DFT results

Compound & Space group & Functional & Result \\
\hline
Cu2TeCl6 & R-3 & r2SCAN+D3(BJ) & unit cell volume (hexagonal axes, Z = 3) 634.7 Å³ \\
Zn2SSe & I-42d & r2SCAN meta-GGA & unit cell volume 337.1 Å³; number of formula units Z 4; volume per atom 21.07 Å³ \\